Computed values

compound; symmetry; system; functional; remark; result; experimental value
Sr₂Au₁₀AlGa; P4̄m2, tetragonal; -; MVS; -; "optical reflectance for 589 nm light 69.29 %; index of refraction at 193 nm 1.158; imaginary part of the refractive index at 193 nm 1.459"; -
CuAlF₅; Immm, orthorhombic; -; DFT-PBEsol; -; "optical reflectance for 589 nm light 4.313 %; index of refraction at 589 nm 1.524; imaginary part of the refractive index at 589 nm 0.004; index of refraction at 193 nm 1.474; imaginary part of the refractive index at 193 nm 0.036"; -
In₃CuO; P4/mbm, tetragonal; -; r2SCAN-L; -; "optical reflectance for 589 nm light 67.25 %; index of refraction at 589 nm 2.018; imaginary part of the refractive index at 589 nm 3.942; index of refraction at 193 nm 0.808; imaginary part of the refractive index at 193 nm 1.701"; -
WAs₂; C2/m, monoclinic; +2.4% biaxial strain in (100), no Poisson relaxation; DFT-PBEsol; -; "optical reflectance for 589 nm light 48.10 %; index of refraction at 589 nm 4.310; imaginary part of the refractive index at 589 nm 2.241; index of refraction at 193 nm 1.682; imaginary part of the refractive index at 193 nm 2.982"; -
FePdSb; P4/nmm, tetragonal; -; DFT-PBEsol; doubtful: two programs disagree under PBEsol; "optical reflectance for 589 nm light 51.04 %; index of refraction at 589 nm 2.739; imaginary part of the refractive index at 589 nm 2.897"; -
Mn₅Cr₃Co₄Ge₄; P4̄3m, cubic; -; DFT-r2SCAN; doubtful; "optical reflectance for 589 nm light 55.60 %; index of refraction at 589 nm 3.372; imaginary part of the refractive index at 589 nm 3.356; index of refraction at 193 nm 1.828; imaginary part of the refractive index at 193 nm 1.875"; -
BaAu₂Ga₂; P4/nmm, tetragonal; -; DFT-PBEsol; -; "optical reflectance for 589 nm light 66.95 %; index of refraction at 589 nm 1.946; imaginary part of the refractive index at 589 nm 3.856; index of refraction at 193 nm 1.026; imaginary part of the refractive index at 193 nm 1.858"; -
Nb₃Si; Pmmn, orthorhombic; -; DFT-r2SCAN; -; "optical reflectance for 589 nm light 60.22 %; index of refraction at 589 nm 3.700; imaginary part of the refractive index at 589 nm 3.888; index of refraction at 193 nm 1.531; imaginary part of the refractive index at 193 nm 2.609"; -
ScGaN₂; Pmc2₁, orthorhombic; -; HSE06+BSE; -; "optical reflectance for 589 nm light 19.84 %; index of refraction at 589 nm 2.607"; -
Sr₂LuInTe₄; P2/m, monoclinic; -; v2-sregTM; -; "optical reflectance for 589 nm light 32.11 %; index of refraction at 589 nm 3.494; imaginary part of the refractive index at 589 nm 0.623; index of refraction at 193 nm 0.993; imaginary part of the refractive index at 193 nm 1.918"; -
HfTiP; P-62m; +1% uniaxial strain along [11-20]; DFT-r2SCAN; -; "optical reflectance for 589 nm light 61.64 %; index of refraction at 589 nm 3.039; index of refraction at 193 nm 2.316; imaginary part of the refractive index at 193 nm 2.027"; -
ferberite (FeWO₄); -; +2.25% biaxial strain in (001), no Poisson relaxation; DFT-PBEsol; -; "optical reflectance for 589 nm light 25.88 %; index of refraction at 589 nm 3.011; imaginary part of the refractive index at 589 nm 0.402; index of refraction at 193 nm 1.653; imaginary part of the refractive index at 193 nm 1.337"; unstrained FeWO4 (ferberite, P2/c): refractive index 2.305 (single listed value for biaxial crystal)
NiSi; Pmmn, orthorhombic; shear strain of +2.25% between the [001] and [010] directions; DFT-r2SCAN; -; "optical reflectance for 589 nm light 52.09 %; index of refraction at 589 nm 3.325; imaginary part of the refractive index at 589 nm 3.009; index of refraction at 193 nm 1.908; imaginary part of the refractive index at 193 nm 2.663"; NiSi (Pnma): refractive index 2.599 (at 619.9 nm, polycrystalline film)
Nb₈Ta₃AlMo₄; Pm3̄m, cubic; -; DFT (LDA); -; "optical reflectance for 589 nm light 60.85 %; index of refraction at 589 nm 3.129; imaginary part of the refractive index at 589 nm 3.862; index of refraction at 193 nm 0.876; imaginary part of the refractive index at 193 nm 2.733"; -